DFT results

tetragonal BaMg₂GaO₄F [I4/mcm, #140] by DFT-r2SCAN -> mean electron effective mass 0.36 m_e
BaCuAgO2 [C2/c] by optB86b-vdW -> mean electron effective mass 1.28 m_e
B8 BeSe by HLE16 -> mean electron effective mass 0.40 m_e
tetragonal MnZnS₂ [P4̄m2, #115] by MGGAC -> mean electron effective mass 0.31 m_e
orthorhombic Mg₂MnN₃ [Cmc2₁, #36] by DFT-r2SCAN -> mean electron effective mass 1.80 m_e
K2AgAuF6 [I4/mmm] by DFT-r2SCAN -> mean electron effective mass 0.62 m_e
tetragonal Tl₂HgSnTe₄ [I4̄2m, #121] by r²SCAN+rVV10 -> mean electron effective mass 0.16 m_e
tetragonal CuZnSi₄O₁₀ [P4/ncc, #130] by DFT-r2SCAN -> mean electron effective mass 32.00 m_e
orthorhombic SrFeN₃ [Cmcm, #63] by DFT-r2SCAN -> mean electron effective mass 1.20 m_e
C18H15BrNO3P [P-1] by r²SCAN+rVV10 -> mean electron effective mass 6.80 m_e
rhombohedral La₂GeI₂ [R3̄m, #166], free-standing 2D crystal, 3 layers by HSE06+D3 -> mean electron effective mass 0.27 m_e
Ca2Sr2SiGe [P-4m2] by DFT-PBEsol (remark: doubtful) -> mean electron effective mass 0.45 m_e
cubic MgHf₇O₆N₆ [Pa3̄, #205] by r²SCAN, without spin-orbit coupling, over all directions -> mean electron effective mass 0.60 m_e
In2O3 [C2/m], +1.5% biaxial strain in the (001) plane by DFT-PBEsol -> mean electron effective mass 0.12 m_e; vs lab value: unstrained In2O3 (cubic, Ia-3): electron mass = 0.3 m_e
trigonal CdZn₇S₆Se₂ [P3m1, #156] by DFT (LDA) -> mean electron effective mass 0.14 m_e
tetragonal NaGaSe₂ [I4/mcm, #140] by DFT-PBEsol -> mean electron effective mass 0.32 m_e